Compound & Symmetry & Theory & ε′(633 nm) & Imaginary part of the dielectric function at 633 nm \\
\hline
Zn2Ga3Al2 & Immm & r2SCAN & -37 & 35 \\
triclinic Ag$_{6}$InGa$_{2}$ & P$\bar{1}$ & r2SCAN & -17 & 19 \\
tetragonal Ca$_{2}$Pt$_{4}$GaSn$_{3}$ & P$\bar{4}$m2 & r2SCAN & -9.5 & 12 \\
triclinic Ag$_{2}$Zn$_{6}$Ga$_{3}$ & P$\bar{1}$ & r2SCAN & -29 & 26 \\
rhombohedral TaP$_{2}$Se$_{6}$ & R3 & r2SCAN+rVV10 & 12 & 11 \\
NbWMo2B4 & Amm2 & r2SCAN & -3.4 & 18 \\
Y2Ni2Ag & Cmmm & r2SCAN & -4.4 & 18 \\
orthorhombic W$_{2}$RhIr$_{5}$ & Amm2 & r2SCAN & 18 & 32 \\
Sr2Pt2Au & C2/c & r2SCAN & 1.9 & 15 \\
orthorhombic LaCuSi$_{2}$ & Cmcm & r2SCAN & -0.04 & 20 \\
CrBe12 & I4/mmm & r2SCAN & 2.5 & 17 \\
AgAu2Cd4 & R-3m & r2SCAN & -18 & 5.8 \\
orthorhombic Ca$_{3}$Pd & Pnma & r2SCAN & -9.1 & 6.8 \\
orthorhombic Sr$_{2}$Pd$_{3}$Ga$_{5}$ & Ibam & r2SCAN & -11 & 12 \\
monoclinic Ag$_{5}$ScSe$_{4}$ & C2/m & r2SCAN & 11 & 9.9 \\
tetragonal SmTiGe & P4/nmm & r2SCAN & 11 & 17 \\
La2RhAl3 & R-3m & r2SCAN & -5.3 & 23 \\
tetragonal UPSe & P4/nmm & r2SCAN & 2.7 & 6.3 \\
tetragonal BaIn$_{4}$Sn$_{3}$ & P4/mmm & r2SCAN & 0.61 & 20 \\
monoclinic La$_{6}$SiP$_{2}$Se$_{3}$ & C2/m & r2SCAN+rVV10 & 4.7 & 4.0 \\
tetragonal Ba$_{2}$Pt$_{4}$CuZn$_{3}$ & P$\bar{4}$m2 & r2SCAN & -1.6 & 16 \\
Pd7Ge & Fm-3m & r2SCAN & -15 & 25 \\
Ba2InSnO6 & Fm-3m & r2SCAN & 2.2 & 0.24 \\
monoclinic Sr$_{6}$IrZn & C2/m & r2SCAN+rVV10 & -6.0 & 7.7 \\
tetragonal Rh$_{2}$IrAu & P4/mmm & r2SCAN & -26 & 30 \\
hexagonal Mn$_{2}$ZnC & P6$_{3}$/mmc & r2SCAN & 0.32 & 21 \\
rhombohedral Ta$_{2}$GeC & R3m & r2SCAN & -0.64 & 22 \\
hexagonal TmHg$_{3}$ & P6$_{3}$/mmc & r2SCAN & -17 & 14 \\
rhombohedral MgAgInGa & R3m & r2SCAN & -6.0 & 33 \\
rhombohedral CaNiCuAl & R3m & r2SCAN & -4.5 & 9.0 \\
cubic ScCo$_{5}$ & F$\bar{4}$3m & r2SCAN & -8.5 & 25 \\
LaNiAgGa2 & P4/nmm & r2SCAN & -8.3 & 15 \\